First-principles data

With r²SCAN+D3(BJ), we obtain for orthorhombic Sb2Se3 (space group Pnma) a volume of the conventional unit cell (Z = 4) of 551.8 Å³.
With r²SCAN+rVV10, we obtain for La3YTe6 (space group Pnnm) a volume of the conventional unit cell (Z = 4) of 1344 Å³.
With DFT (r2SCAN), we obtain for Cd₂Ca₂Sr (space group P4/mbm, No. 127) a volume of the conventional unit cell of 337.3 Å³ and a number of formula units Z of 2.
With DFT (PBEsol), we obtain for Mo₃CrZrTi (space group R3m, No. 160) a volume of the conventional unit cell (hexagonal axes, 18 atoms) of 293.7 Å³.